KAgP2O6 (space group P2_1/c) by r2SCAN meta-GGA → volume of the conventional unit cell (40 atoms) 590.8 Å³
NaFe4Ge2 (space group P4_2/mnm) by r2SCAN meta-GGA → volume of the conventional unit cell 211.1 Å³, number of formula units Z 2, volume per atom 15.08 Å³
Ba4SbTe2Cl (space group I4/mmm) by PET-MAD-S 1.6+D3(BJ) (machine-learned potential) → cell volume V (Z = 2) 664.8 Å³
Hg4MgS4Te (space group Imm2) by DFT-LDA → volume of the unit cell 518.1 Å³, number of formula units Z 2
As2SO2 (space group P1) by SevenNet-l3i5+D3(BJ) (machine-learned potential) → cell volume V 95.40 Å³, number of formula units Z 1, volume per atom 19.08 Å³
Tl2CrF6 (space group P-3m1) by TM (remark: doubtful: the cell isn't fully relaxed) → unit cell volume 131.9 Å³, number of formula units Z 1, volume per atom 14.65 Å³
rock-salt PbS by PET-MAD-S 1.6 (machine-learned potential) → conventional cell volume (Z = 4) 214.2 Å³
calcite-type TiBO3 (space group R-3c) by DFT (PBE) → cell volume (hexagonal axes) 287.0 Å³, number of atoms in the cell 30
Ba2RuBiO6 (space group Fm-3m) by DFT (PBEsol) (remark: not the ground state) → volume of the conventional unit cell (Z = 4) 602.0 Å³
Al2Ni (space group P-3m1) by DFT (PBEsol) → cell volume V 40.55 Å³, number of formula units Z 1
BeTe (space group F-43m) by PBE+D3(BJ)+SOC → conventional cell volume (8 atoms) 176.8 Å³
Sr2AlTaO6 (space group C2/m) by DFT (PBE) → cell volume V (Z = 2) 243.7 Å³
Ni2Al (space group P-3m1) by r2SCAN meta-GGA → conventional cell volume (6 atoms) 67.32 Å³
Cd3SbCl3 (space group Pm) by r2SCAN meta-GGA → unit cell volume (7 atoms) 236.6 Å³
MnN (space group F-43m) by r²SCAN+rVV10 → unit cell volume 86.80 Å³, number of formula units Z 4
fluorite TiO2 (space group Fm-3m) by DFT (PBEsol) → volume of the conventional unit cell (12 atoms) 109.4 Å³
PbAl2S4 (space group I422) by DFT (PBEsol) → unit-cell volume 313.9 Å³, number of atoms in the cell 14, volume per atom 22.42 Å³
K2NbCl6 (space group P4/mnc) by r²SCAN+rVV10 → unit cell volume (18 atoms) 473.6 Å³
Ba2CoAgN (space group P4/mmm) by DFT (PBEsol) → conventional cell volume (5 atoms) 113.8 Å³
Ni4BeB (space group P4/nbm) by r2SCAN meta-GGA → unit-cell volume (12 atoms) 106.2 Å³, volume per atom 8.850 Å³
PbSi3C4 (space group P3m1) by DFT (PBE) → cell volume V 98.90 Å³, number of formula units Z 1, volume per atom 12.36 Å³
MgZn2AsClI2 (space group Pm) by PET-MAD-S 1.6 (machine-learned potential) → unit-cell volume (Z = 1) 209.5 Å³, volume per atom 29.93 Å³
TiInO3 (space group R3c) by DFT (PBE) → unit-cell volume (hexagonal axes) 361.1 Å³, number of atoms in the cell 30
LuSi (space group P2_1/m) by r²SCAN+SOC → cell volume V (Z = 2) 79.04 Å³
B2 TiRu by vdW-DF-cx → volume of the unit cell 28.54 Å³, number of atoms in the cell 2, volume per atom 14.27 Å³
CaPtWO6 (space group P312) by DFT (PBEsol) → volume of the unit cell 116.5 Å³, number of atoms in the cell 9
Tl2PdAs2Se5 (space group C2/c) by r²SCAN+rVV10 → unit cell volume 1049 Å³, number of atoms in the cell 40
LuGeAsTe4 (space group Pnma) by r2SCAN meta-GGA → unit cell volume (28 atoms) 892.1 Å³
CaSrF2I2 (space group R-3m) by PET-MAD-S 1.6+D3(BJ) (machine-learned potential) → cell volume (hexagonal axes) 493.8 Å³, number of formula units Z 3, volume per atom 27.44 Å³
CaHg4S3Te2 (space group R3m) by DFT (PBEsol) → unit-cell volume (hexagonal axes, Z = 3) 896.1 Å³
Sn2Ge3Si7 (space group Cm) by DFT-LDA → unit cell volume (Z = 2) 526.3 Å³
CO2 (space group P42/mnm) by DFT-LDA → conventional cell volume 71.83 Å³, number of formula units Z 2